{"formula": "Al3SbAs2", "sg": "I-4m2", "xc": "PET-OMat-S (machine-learned potential)", "volume of the unit cell (12 atoms) [Å³]": 307.9}
{"formula": "CoTe", "sg": "P63/mmc", "xc": "LDA", "unit cell volume (4 atoms) [Å³]": 66.12}
{"formula": "FeTaSe3", "sg": "P21/m", "xc": "r2SCAN+rVV10", "unit cell volume [Å³]": 218.7, "number of atoms in the cell": 10}
{"formula": "ZrTa3CrN5", "sg": "R3m", "xc": "MACE-MPA-0 (machine-learned potential)", "unit cell volume (hexagonal axes, Z = 3) [Å³]": 320.1, "volume per atom [Å³]": 10.67}
{"formula": "UOCl4", "sg": "I4/m", "xc": "r2SCAN+rVV10", "volume of the conventional unit cell (Z = 2) [Å³]": 315.4, "volume per atom [Å³]": 26.28}
{"formula": "IrMo3N", "sg": "Pm-3m", "xc": "PET-OMat-S (machine-learned potential)", "volume of the conventional unit cell [Å³]": 67.81, "number of formula units Z": 1, "volume per atom [Å³]": 13.56}
{"formula": "Sc2Ag2HfZrS8", "sg": "C2/m", "xc": "r²SCAN", "volume of the unit cell (28 atoms) [Å³]": 614.9}
{"formula": "GaInTe2", "sg": "I4cm", "xc": "PET-MAD-S 1.6 (machine-learned potential)", "cell volume [Å³]": 497.8, "number of formula units Z": 4}
{"formula": "Li2CrO2F", "sg": "P-3m1", "xc": "r2SCAN+U", "unit cell volume [Å³]": 51.12, "number of formula units Z": 1, "volume per atom [Å³]": 8.520}
{"formula": "Sr2NbO3N", "sg": "Cmc21", "xc": "r²SCAN", "cell volume V (Z = 4) [Å³]": 415.8}
{"formula": "AgAuPt7Pd2", "sg": "Cm", "xc": "PBEsol", "conventional cell volume [Å³]": 334.0, "number of formula units Z": 2, "volume per atom [Å³]": 15.18}
{"formula": "Be3Hg2ZnS6", "sg": "P3m1", "xc": "PET-OMAD-S (machine-learned potential)", "unit-cell volume (Z = 1) [Å³]": 219.6}
{"formula": "VMo4Ir5", "sg": "P4/mmm", "xc": "r²SCAN", "unit-cell volume [Å³]": 145.3, "number of formula units Z": 1, "volume per atom [Å³]": 14.53}
{"formula": "ZnOs3Ca2", "sg": "P63/mmc", "xc": "LDA", "unit cell volume [Å³]": 204.7, "number of formula units Z": 2}
{"formula": "Cd4SO3", "sg": "P-43m", "xc": "r²SCAN", "unit cell volume [Å³]": 147.2, "number of formula units Z": 1, "volume per atom [Å³]": 18.39}
{"formula": "In2Pd2AgNi", "sg": "P3m1", "xc": "PBEsol", "cell volume V (6 atoms) [Å³]": 95.33, "volume per atom [Å³]": 15.89}
{"formula": "orthorhombic NaOH", "xc": "PBE+D3", "conventional cell volume [Å³]": 124.5, "number of atoms in the cell": 12}
{"formula": "NaLiLu2(NO3)8", "sg": "P1", "xc": "HSE06", "unit cell volume [Å³]": 634.3, "number of formula units Z": 1}
{"formula": "Pd2ZrMg", "sg": "P4/mmm", "xc": "PBEsol", "cell volume V (Z = 1) [Å³]": 68.12, "volume per atom [Å³]": 17.03}
{"formula": "Li8SrSi", "sg": "R-3m", "xc": "r²SCAN", "volume of the conventional unit cell (hexagonal axes) [Å³]": 651.9, "number of atoms in the cell": 30}
{"formula": "MnS", "sg": "Fm-3m", "xc": "PET-OMat-S (machine-learned potential)", "remark": "not the ground state", "unit cell volume (8 atoms) [Å³]": 123.1}
{"formula": "AlYAg", "sg": "P63/mmc", "xc": "PBEsol", "cell volume V (6 atoms) [Å³]": 125.5}
{"formula": "bixbyite Gd2O3", "xc": "MACE-MPA-0 (machine-learned potential)", "unit cell volume [Å³]": 1278, "number of formula units Z": 16}
{"formula": "GaIn6AsP2Sb4", "sg": "Cm", "xc": "r²SCAN", "volume of the conventional unit cell (Z = 2) [Å³]": 849.5}